{"compound": "MgTeO4", "space_group": "F-43m", "method": "DFT-r2SCAN", "volume of the conventional unit cell [Å³]": 629.8, "number of formula units Z": 4}
{"compound": "dimanganese phosphide", "space_group": "I4/mcm", "method": "DFT-r2SCAN", "volume of the conventional unit cell (12 atoms) [Å³]": 127.0}
{"compound": "palladium(II) chloride", "space_group": "P4₂/mnm", "method": "r2SCAN+rVV10", "volume of the conventional unit cell (6 atoms) [Å³]": 147.4}
{"compound": "Cu5Zn3FeS9", "space_group": "P31m", "method": "DFT-r2SCAN", "volume of the conventional unit cell (Z = 1) [Å³]": 328.0}
{"compound": "Hf₂Ni₂Al", "space_group": "P4/mbm", "method": "DFT-PBE", "volume of the conventional unit cell [Å³]": 160.9, "number of formula units Z": 2, "volume per atom [Å³]": 16.09}
{"compound": "SrCdS₂O₈", "space_group": "R3̄", "method": "DFT-r2SCAN", "volume of the conventional unit cell (hexagonal axes, Z = 3) [Å³]": 451.7}
{"compound": "IrAl₅", "space_group": "P4/mmm", "method": "DFT (LDA)", "volume of the conventional unit cell (Z = 1) [Å³]": 90.83, "volume per atom [Å³]": 15.14}
{"compound": "Ti₄CoNi₇", "space_group": "P2/m", "method": "DFT-HSE06", "volume of the conventional unit cell [Å³]": 145.5, "number of atoms in the cell": 12}
{"compound": "InAlGa₂AsSb₃", "space_group": "Pm", "method": "DFT-r2SCAN", "volume of the conventional unit cell [Å³]": 231.5, "number of formula units Z": 1, "volume per atom [Å³]": 28.93}
{"compound": "Cs₂Mg₄Se₃S", "space_group": "Amm2", "method": "GAM", "volume of the conventional unit cell [Å³]": 652.8, "number of formula units Z": 2, "volume per atom [Å³]": 32.64}
{"compound": "Mg₂AsPSe₆", "space_group": "R3", "method": "MACE-MPA-0+D3(BJ) (machine-learned potential)", "volume of the conventional unit cell (hexagonal axes) [Å³]": 727.4, "number of atoms in the cell": 30}
{"compound": "La₃Ni", "space_group": "Pnma", "method": "r2SCANh", "volume of the conventional unit cell (Z = 4) [Å³]": 501.4}